cubic antiperovskite Ba₃NAs / LDA / unit cell volume 150.3 Å³ / number of formula units Z 1 / volume per atom 30.07 Å³
calcium zinc nitride (CaZn₂N₂) (P-3m1) / r²SCAN+rVV10 / cell volume V 60.65 Å³ / number of atoms in the cell 5
lanthanum platinum telluride (LaPtTe) (C2/m) / r²SCAN+rVV10 / unit cell volume 332.9 Å³ / number of atoms in the cell 12
Ba2CuO2Br (R-3m) / r2SCAN / cell volume V (hexagonal axes, 18 atoms) 470.3 Å³
InAl₄As₄P (R3m) / PET-MAD-S 1.6+D3(BJ) (machine-learned potential) / volume of the unit cell (hexagonal axes) 693.2 Å³ / number of atoms in the cell 30
LaGaTeO₆ (P312) / r2SCAN / cell volume V 120.5 Å³ / number of atoms in the cell 9
calcium mercury iodide (Ca₂HgI₄) (R-3m) / SCAN+rVV10 / conventional cell volume (hexagonal axes, 21 atoms) 856.5 Å³
W₃MoSe₄Te₃S (Pm) / PBE+D3(BJ) / volume of the conventional unit cell 254.0 Å³ / number of formula units Z 1